First-principles data

| formula | symmetry | case | functional | remark | thermopower at 300 K for a doping level of 1e+18 cm⁻³ [uV/K] | thermopower at 300 K for a doping level of 1e+19 cm⁻³ [uV/K] | thermopower at 300 K for a doping level of 1e+20 cm⁻³ [uV/K] |
|---|---|---|---|---|---|---|---|
| Zn2TeSe | I-42d | electrons | HSE06+SOC | - | -233 | -81 | -22 |
| WNiP₂ | #194 | holes | r2SCAN+SOC | The undoped crystal's own electrons and holes change the coefficient by 10 μV/K or more up to 10²¹ per cm³ at 300 K, up to 10²¹ at 600 K and up to 10²¹ at 900 K, and the second set's often at heavier doping and lower temperature too. Those values, of which some even have their sign reversed, hang on the overlap, and on giving electrons and holes the same relaxation time. r2SCAN can close a real gap. HSE06 gives these bands no gap | -2 | -2 | -2 |
| Ba2Bi2O7 | Imma | electrons | HSE06+SOC | - | -352 | -168 | -48 |
| elpasolite-type (NH₄)₂NaGaF₆ | - | electrons | HSE06+SOC | - | -414 | -223 | -74 |